{"compound": "monoclinic Al8Mo3", "space_group": "C2/m, monoclinic", "system": "Al_Mo–Mo_Al double antisite, charge: 0", "method": "r2SCAN", "antisite pair formation energy (nearby sites) [eV]": 2.45}
{"compound": "tetragonal SnAu2", "space_group": "I4/mmm, tetragonal", "method": "r2SCAN", "Drude plasma energy ħΩ_p [eV]": 7.44, "Fermi-surface rms average of vF [×10⁵ m/s]": 12.2, "ρλ [×10⁻¹⁶ Ω m²]": 11.3, "minimum plasma frequency [eV]": 6.30, "maximum plasma frequency [eV]": 7.94, "ρλ product along the best axis [×10⁻¹⁶ Ω m²]": 10.2}
{"compound": "hexagonal MoWTeSe3", "space_group": "P-6m2, hexagonal", "system": "at 300 K", "method": "r²SCAN+rVV10", "median mean free path of heat carriers [nm]": 120, "median vg of heat-carrying phonons [km/s]": 2.5, "median lifetime of heat-carrying phonons [ps]": 44}
{"compound": "marcasite-type OsTe2", "method": "r²SCAN with spin–orbit coupling", "remark": "The undoped crystal's own electrons and holes change the coefficient by 10 μV/K or more up to 10¹⁹ per cm³ at 900 K, and the second set's often at heavier doping and lower temperature too. Those values hang on the gap, and on giving electrons and holes the same relaxation time. r2SCAN usually makes a gap too narrow. HSE06 gives these bands a gap of 1.07 eV", "σa/τ (undoped, 600 K) [×10¹⁸ per Ω m s]": 0.0067, "σa/τ (undoped, 900 K) [×10¹⁸ per Ω m s]": 0.13, "conductivity-to-relaxation-time ratio (undoped, b direction, 600 K) [×10¹⁸ per Ω m s]": 0.0037, "conductivity-to-relaxation-time ratio (undoped, b direction, 900 K) [×10¹⁸ per Ω m s]": 0.078, "σc/τ (undoped, 600 K) [×10¹⁸ per Ω m s]": 0.0055, "σc/τ (undoped, 900 K) [×10¹⁸ per Ω m s]": 0.12}
{"compound": "LiGdSe2", "space_group": "I41/amd", "method": "r²SCAN shifted to the HSE06 gap", "refractive index n (λ → ∞)": 2.51, "high-frequency dielectric constant": 6.32, "real refractive index (589 nm)": 2.73, "long-wavelength birefringence": 0.027, "Δn at 589 nm": 0.047, "direct-transition absorption onset at α = 1 × 10⁴ cm⁻¹ [eV]": 2.96}
{"compound": "rhombohedral Rh3FeZn2O8", "space_group": "R-3m, rhombohedral", "system": "at 600 K", "method": "r²SCAN+U", "single-grain lattice thermal conductivity κl (a axis, 100 nm grain) [W/(m K)]": 8.8, "lattice thermal conductivity along the b axis within a single 100 nm grain [W/(m K)]": 8.8, "c-axis lattice thermal conductivity of a single 100 nm grain [W/(m K)]": 6.7}
{"compound": "triclinic C10H4N2S2", "space_group": "P-1, triclinic", "system": "+0.5% biaxial strain in the (010) plane", "method": "LDA", "electron effective mass [m0]": 2.33}
{"compound": "orthorhombic Ga6CuRu5", "space_group": "Immm, orthorhombic", "method": "r2SCAN", "per-atom electron population of the occupied Ga(4p) states": 2.0, "centroid of the occupied Ga 4p PDOS (EF = 0) [eV]": -4.14}
{"compound": "tetragonal AlIr4Y2Si3", "space_group": "P-4m2, tetragonal", "method": "r2SCAN", "ρλ product along the least favorable axis [×10⁻¹⁶ Ω m²]": 21.1}
{"compound": "monoclinic ZnCu2SiSeS3", "space_group": "Cm, monoclinic", "method": "r²SCAN with spin–orbit coupling", "valence-band spin splitting Δv [meV]": 0.00, "CB spin splitting [meV]": 1, "conduction band spin splitting parameter αc [eV Å]": 0.12}
{"compound": "rhombohedral Sc4MnMgS8", "space_group": "R3m, rhombohedral", "system": "at 300 K", "method": "r2SCAN", "lattice thermal conductivity [W/(m K)]": 4.6, "isotopically pure κph [W/(m K)]": 4.6, "lattice thermal conductivity at a grain size of 100 nm [W/(m K)]": 2.7, "thermal diffusivity due to phonons [mm²/s]": 2.7, "ρc_v [MJ/(m³ K)]": 1.72, "heat-capacity-weighted anharmonic linewidth (% of frequency)": 1.7}
{"compound": "cubic In2ZnS4", "space_group": "Fd-3m, cubic", "system": "missing In atom (V_In)", "method": "r²SCAN with HSE06 band edges", "remark": "further charges may be stable", "(3+/2+) defect level above the top of the valence band [eV]": 0.49, "(3+/2+) defect level below the bottom of the conduction band [eV]": 1.87, "(2+/+) defect level above the top of the valence band [eV]": 0.67, "(2+/+) defect level below the bottom of the conduction band [eV]": 1.69, "(+/−) defect level above the top of the valence band [eV]": 1.27, "(+/−) defect level below the bottom of the conduction band [eV]": 1.08}
{"compound": "TbRu3B2", "space_group": "P6/mmm", "method": "r2SCAN", "electron–phonon mass-enhancement parameter λ": 0.68, "percentage of the electron-phonon coupling constant λ from the three lowest branches [%]": 44, "Tc (superconducting, no 4f moments) [K]": 3.2, "Tc (anisotropic gap, no 4f moments) [K]": 4.8, "Tc (McMillan, no 4f moments) [K]": 3.8, "Allen–Dynes Tc neglecting 4f magnetic moments [K]": 3.9}
{"compound": "α-Sn2Hg3K2S8", "method": "PBE0", "formation energy per atom [eV/atom]": -0.6}
{"compound": "monoclinic Ba3Ge2P4", "space_group": "C2/c, monoclinic", "method": "r²SCAN+rVV10", "formation energy per atom [eV/atom]": -0.8}
{"compound": "rhombohedral CaTlTeBr", "space_group": "R3m, rhombohedral", "method": "r²SCAN+rVV10", "Bader volume averaged over Tl sites [Å^3]": 36.2, "Bader volume averaged over Ca sites [Å^3]": 14.6, "Bader volume averaged over Te sites [Å^3]": 44.5, "Bader volume averaged over Br sites [Å^3]": 41.7}